Q: What does r2SCAN meta-GGA give for tetragonal Ni₂TiMgSb₂ [I-42d]?
A: The Mg root mean square displacement (1D RMSD) at 0 K is 0.055 angstrom, the Ti root mean square displacement (1D RMSD) at 0 K is 0.041 angstrom, the Ni root mean square displacement (1D RMSD) at 0 K is 0.040 angstrom and the Sb root mean square displacement (1D RMSD) at 0 K is 0.033 angstrom.

Task: estimate the r2SCAN meta-GGA result for Cr$_4$CoNiS$_8$ [F-43m, no. 216].
Answer: Ni root mean square displacement (1D RMSD) at 0 K 0.044 angstrom, Co root mean square displacement (1D RMSD) at 0 K 0.043 angstrom, Cr root mean square displacement (1D RMSD) at 0 K 0.042 angstrom and S root mean square displacement (1D RMSD) at 0 K 0.048 angstrom